Computed values

Ag<sub>2</sub>La<sub>3</sub>Rh<sub>2</sub>Si<sub>4</sub> (Immm, #71)
functional: r2SCAN meta-GGA
elastic stiffness C44: 64.1 GPa
elastic stiffness C55: 46.1 GPa
elastic stiffness C66: 68.7 GPa

InLaZn<sub>2</sub> (Cmcm, #63)
functional: r2SCAN meta-GGA
elastic stiffness C44: 34.9 GPa
elastic stiffness C55: 46.4 GPa
elastic stiffness C66: 37.4 GPa

kingstonite (Rh<sub>3</sub>S<sub>4</sub>)
functional: r2SCAN meta-GGA
elastic stiffness C11: 286 GPa
elastic stiffness C12: 81.7 GPa
elastic stiffness C13: 104 GPa
elastic stiffness C22: 279 GPa
elastic stiffness C23: 111 GPa
elastic stiffness C33: 273 GPa

Al<sub>12</sub>CuZn<sub>3</sub> (P4/mmm, #123)
functional: r2SCAN meta-GGA
elastic stiffness C11: 136 GPa
elastic stiffness C12: 71.4 GPa
elastic stiffness C13: 71.1 GPa
elastic stiffness C33: 138 GPa
elastic stiffness C44: 36.6 GPa
elastic stiffness C66: 35.6 GPa

Ru<sub>2</sub>Si<sub>2</sub>SrY (P4mm, #99)
functional: r2SCAN meta-GGA
elastic stiffness C11: 195 GPa
elastic stiffness C12: 61.6 GPa
elastic stiffness C13: 35.2 GPa
elastic stiffness C33: 34.8 GPa
elastic stiffness C44: 34.6 GPa
elastic stiffness C66: 91.0 GPa

Ca<sub>3</sub>Cu<sub>3</sub>Mg (Cmcm, #63)
functional: r2SCAN meta-GGA
elastic stiffness C44: 17.4 GPa
elastic stiffness C55: 22.3 GPa
elastic stiffness C66: 26.2 GPa

Ni<sub>7</sub>Pt<sub>4</sub> (P-1, #2)
functional: r2SCAN meta-GGA
elastic stiffness C24: 11.5 GPa
elastic stiffness C25: 8.0 GPa
elastic stiffness C26: -25.0 GPa
elastic stiffness C34: -23.3 GPa
elastic stiffness C35: 8.6 GPa
elastic stiffness C36: 24.5 GPa

Hf3GaC (Cmcm)
functional: r2SCAN meta-GGA
elastic stiffness C11: 306 GPa
elastic stiffness C12: 103 GPa
elastic stiffness C13: 86.7 GPa
elastic stiffness C22: 234 GPa
elastic stiffness C23: 88.9 GPa
elastic stiffness C33: 323 GPa

MgHfCoRh (P4mm)
functional: r2SCAN meta-GGA
elastic stiffness C11: 224 GPa
elastic stiffness C12: 108 GPa
elastic stiffness C13: 64.2 GPa
elastic stiffness C33: 206 GPa
elastic stiffness C44: 63.9 GPa
elastic stiffness C66: 90.3 GPa

FeRh<sub>6</sub>Zn (P4/mmm, #123)
functional: r2SCAN meta-GGA
elastic stiffness C11: 305 GPa
elastic stiffness C12: 209 GPa
elastic stiffness C13: 199 GPa
elastic stiffness C33: 305 GPa
elastic stiffness C44: 136 GPa
elastic stiffness C66: 144 GPa

NiSi<sub>2</sub>Zr (Cmcm, #63)
functional: r2SCAN meta-GGA
elastic stiffness C11: 250 GPa
elastic stiffness C12: 117 GPa
elastic stiffness C13: 114 GPa
elastic stiffness C22: 259 GPa
elastic stiffness C23: 142 GPa
elastic stiffness C33: 274 GPa

Ba6IrO2 (C2/c)
functional: r²SCAN+rVV10
elastic stiffness C46: -1.0 GPa

Mo<sub>5</sub>Nb<sub>2</sub>Ti<sub>5</sub> (C2/m, #12)
functional: r2SCAN meta-GGA
elastic stiffness C46: 12.3 GPa

Ca<sub>3</sub>Cu<sub>2</sub>Ga<sub>7</sub> (R-3m, #166)
functional: r2SCAN meta-GGA
elastic stiffness C11: 122 GPa
elastic stiffness C12: 38.2 GPa
elastic stiffness C13: 39.5 GPa
elastic stiffness C33: 140 GPa
elastic stiffness C44: 45.9 GPa
elastic stiffness C14: -4.6 GPa

PrTm3S6 (P21/m)
functional: r2SCAN meta-GGA
elastic stiffness C44: 42.6 GPa
elastic stiffness C55: 39.4 GPa
elastic stiffness C66: 29.7 GPa
elastic stiffness C15: 1.1 GPa
elastic stiffness C25: -1.0 GPa
elastic stiffness C35: -10.0 GPa

C<sub>22</sub>H<sub>46</sub>N<sub>6</sub>S<sub>2</sub> (P-1, #2)
functional: r²SCAN+rVV10
elastic stiffness C24: 1.3 GPa
elastic stiffness C25: 2.9 GPa
elastic stiffness C26: 0.9 GPa
elastic stiffness C34: 3.9 GPa
elastic stiffness C35: -0.1 GPa
elastic stiffness C36: 0.5 GPa

AlPt<sub>6</sub>Y (P4/mmm, #123)
functional: r2SCAN meta-GGA
elastic stiffness C11: 274 GPa
elastic stiffness C12: 178 GPa
elastic stiffness C13: 177 GPa
elastic stiffness C33: 286 GPa
elastic stiffness C44: 95.5 GPa
elastic stiffness C66: 85.6 GPa

Ga<sub>2</sub>Pt<sub>2</sub>RhSnY<sub>3</sub> (Amm2, #38)
functional: r2SCAN meta-GGA
elastic stiffness C44: 43.0 GPa
elastic stiffness C55: 51.0 GPa
elastic stiffness C66: 57.7 GPa

Bi12SiO20 (I23)
functional: r2SCAN meta-GGA
elastic stiffness C11: 90.5 GPa
elastic stiffness C12: 34.5 GPa
elastic stiffness C44: 29.7 GPa
experimental value: C11 = 129 GPa (sillenite), C12 = 29.7 GPa (cubic, single crystal, 298 K), C44 = 24.7 GPa

MgO<sub>10</sub>V<sub>4</sub> (Pm, #6)
functional: r²SCAN+U
elastic stiffness C44: 39.0 GPa
elastic stiffness C55: 31.1 GPa
elastic stiffness C66: 58.3 GPa
elastic stiffness C15: -20.9 GPa
elastic stiffness C25: -10.6 GPa
elastic stiffness C35: -8.8 GPa

YPd4Sn12 (Im-3)
functional: r2SCAN meta-GGA
elastic stiffness C11: 112 GPa
elastic stiffness C12: 63.5 GPa
elastic stiffness C44: 9.0 GPa

MgNi<sub>5</sub>P<sub>2</sub> (Immm, #71)
functional: r2SCAN meta-GGA
elastic stiffness C11: 211 GPa
elastic stiffness C12: 115 GPa
elastic stiffness C13: 128 GPa
elastic stiffness C22: 353 GPa
elastic stiffness C23: 126 GPa
elastic stiffness C33: 212 GPa

C<sub>2</sub>O<sub>6</sub>V (P2<sub>1</sub>/c, #14)
functional: r²SCAN+U
elastic stiffness C46: -3.2 GPa

Y3Ag2Ga (P-3m1)
functional: r2SCAN meta-GGA
elastic stiffness C11: 115 GPa
elastic stiffness C12: 54.6 GPa
elastic stiffness C13: 47.0 GPa
elastic stiffness C33: 120 GPa
elastic stiffness C44: 28.8 GPa
elastic stiffness C14: 8.7 GPa